Formula, Space group, Case, Method, Remark, Result
FrI2Li, "P4/nmm, no. 129", -, r²SCAN+rVV10 shifted to the HSE06 gap, -, refractive index at 589 nm (E ⊥ c) 1.89; index of refraction along c at a wavelength of 589 nm 1.87
K3ScCl6, R-3, "+2.4% uniaxial strain along [0001], other dimensions held", HSE06+BSE, -, binding energy of the lowest zero-momentum exciton 2.378 eV; energy of the first bright exciton 3.906 eV; refractive index at λ = 589 nm from the Bethe–Salpeter equation 1.748
MgPbMo2O8, I-4, -, DFT-r2SCAN, -, harmonic average of the effective mass of holes over crystal directions 1.809 m_0
As8Te3, "R-3m, no. 166", -, r²SCAN+rVV10, -, DOS at the Fermi level 0.076 per eV per atom
Ga2AlPAs2, Imm2, "(010) surface, 11.9 Å film", DFT-HSE06, -, surface ionization energy 5.63 eV
AlGaO3, "R32, no. 155", Ga-site Mg, DFT-HSE06, further charges may be stable, ZPL of the conduction-band-to-defect transition (initial charge state 0) 5.39 eV; E_rel (e⁻ capture at q = 0) 1.38 eV; average phonon energy ⟨ħω⟩ for electron trapping at a defect of charge 0 67 meV; lower bound on the HR factor for electron capture at charge 0 20.6; classical CC-diagram barrier to nonradiative electron trapping by a defect of charge 0 2.91 eV; luminescence peak if a centre of charge 0 captures an electron radiatively 4.01 eV
V7Zn, "R-3m, no. 166", -, DFT-r2SCAN, -, volume magnetization μ0M 0.051 T; spin polarization at EF -1 %
2H-AgFeO2, P63/mmc, -, r²SCAN+U, -, F_vib(50 K) 57 meV atom⁻¹; F_vib(100 K) 54 meV atom⁻¹; F_vib(200 K) 42 meV atom⁻¹; F_vib(298 K) 23 meV atom⁻¹; F_vib(600 K) -76 meV atom⁻¹; F_vib(1000 K) -264 meV atom⁻¹